DFT results

AgInZrTe4 (P1) by r2SCAN+rVV10 → unit-cell volume (Z = 4) 886.2 Å³, volume per atom 31.65 Å³